Calculations on the (100) facet of monoclinic niobium tungsten silicide (NbW2Si6) in C2/m (12.0 Å film) with PBE yield a work function of 4.32 eV.
Calculations on the (110) facet of monoclinic iridium zinc aluminum boride (Ir4ZnAlB4) in C2/m (11.3 Å film) with r2SCAN yield a work function of 4.86 eV.
With r²SCAN+rVV10, we obtain for the (110) facet of half-Heusler LuAuPb a work function of 4.06 eV.
Calculations on the (0001) surface of CdZrMo2S6 in P63/m with r2SCAN yield a work function of 4.83 eV.
Calculations on the (10-10) facet of hexagonal strontium hafnium sulfide (SrHfS2) in P63/mmc with r2SCAN yield a work function of 2.54 eV.
Calculations on the (010) facet of monoclinic platinum nickel germanide (PtNiGe2) in P21/m (5.4 Å film) with LDA yield a work function of 4.78 eV.
With r²SCAN+rVV10, we obtain for the (101) facet of tetragonal intermetallic Ti4NbRu5 in P4/m (5.6 Å film) a work function of 3.88 eV.
Calculations on a 2D slab of HfZrSe2Te2 (+3.6% biaxial strain in its plane) with LDA (remark: doubtful) yield a work function of 4.96 eV.
Calculations on the (110) facet of cubic intermetallic Li2MgPb in Fm-3m with r2SCAN yield a work function of 3.61 eV.
Calculations on the (112) facet of tetragonal Mo2B with PBE yield a work function of 3.93 eV.
Calculations on the (310) surface of IrBe in Pm-3m with PBE yield a work function of 4.74 eV.
With PBEsol, we obtain for the (010) facet of monoclinic yttrium gallium aluminum nitride (YGaAl2N4) in C2/m (4.6 Å film) a work function of 4.25 eV.
Calculations on the (100) facet of TiAl3-type Pd3In in I4/mmm (8.2 Å film) with PBE yield a work function of 4.62 eV.
Calculations on the (010) facet of orthorhombic copper iron sulfide (CuFe2S6) in Pmn21 (no spin) with r²SCAN+rVV10 yield a work function of 5.23 eV.
With PBEsol, we obtain for a (111) film of Nb3Sn (about 7 Å thick, with Au for the outermost Sn) a work function of 4.67 eV.
With LDA, we obtain for the (001) facet of B20 NiSi (4.5 Å film) a work function of 4.90 eV. In the lab, NiSi (Pnma) shows a work function of 4.84 eV (approximate value).
Calculations on the (110) facet of monoclinic intermetallic Na3Pb2 in C2/m (5.1 Å film) with LDA yield a work function of 2.62 eV.
With r2SCAN, we obtain for the (331) facet of cubic intermetallic ZrAu2Hg in Fm-3m a work function of 4.49 eV.
With PBE, we obtain for the (100) facet of D023 ZrAl3 (10.0 Å film) a work function of 4.25 eV. In the lab, ZrAl3 (phase not stated) shows a work function of 3.31 eV (1400 K, approximate).
With PBE, we obtain for the (001) facet of monoclinic titanium vanadium silicide (TiVSi4) in P2/c (11.5 Å film) a work function of 4.85 eV.
With r²SCAN+rVV10, we obtain for the (001) facet of tetragonal KLaSbH in P4/nmm a work function of 2.74 eV.
Calculations on the (10-11) surface of Ca2RhSi3 in P6/mmm with r2SCAN yield a work function of 3.06 eV.
With rev-vdW-DF2, we obtain for a 2D slab of C (two layers, parallel, C over C) (remark: doubtful) a work function of 4.42 eV.
With optB88-vdW, we obtain for the (11-20) facet of hexagonal intermetallic NiCu in P-6m2 (4.9 Å film) a work function of 4.41 eV.